Computed values

Al₄PAs₂Sb [I4̄, tetragonal] | DFT (r2SCAN) | unit-cell volume 379.8 Å³ | number of formula units Z 2
Sr₃Tm₂Si₅ (strontium thulium silicide) [P2₁/m, monoclinic] | DFT (r2SCAN) | unit-cell volume 488.2 Å³ | number of formula units Z 2
AgCr₂Te₄ (silver chromium telluride) [Fd3̄m, cubic] | DFT (r2SCAN) | unit-cell volume 1518 Å³ | number of formula units Z 8
TaNbAs₂ (tantalum niobium arsenide) [Pc, monoclinic] | PET-MAD-S 1.6 (machine-learned potential) | unit-cell volume 139.9 Å³ | number of formula units Z 2
ordered Ca₃Si₀.₅Ge₀.₅O [Imm2, orthorhombic] | SevenNet-0+D3(BJ) (machine-learned potential) | unit-cell volume (20 atoms) 407.8 Å³
α-ferric fluoride | r²SCAN+U | unit-cell volume (hexagonal axes) 307.4 Å³ | number of atoms in the cell 24
troilite (iron monosulfide) [P6̄2c, hexagonal] | DFT (r2SCAN) | unit-cell volume (24 atoms) 361.7 Å³
Pd2S3 [R-3] | DFT (r2SCAN) | unit-cell volume (hexagonal axes, 30 atoms) 556.1 Å³
ScGdS₂I₂ [Pmm2, orthorhombic] | r²SCAN+rVV10 | unit-cell volume (Z = 1) 193.6 Å³
HgZnSeTe [R3m, rhombohedral] | PET-OMAD-S (machine-learned potential) | unit-cell volume (hexagonal axes) 339.9 Å³ | number of formula units Z 3
Pd₄AgSn intermetallic [C2/m, monoclinic] | DFT-PBEsol | unit-cell volume (Z = 2) 187.7 Å³ | volume per atom 15.64 Å³
Cs2PbClF6 [Fm-3m] | PET-MAD-S 1.6 (machine-learned potential) | unit-cell volume (40 atoms) 903.0 Å³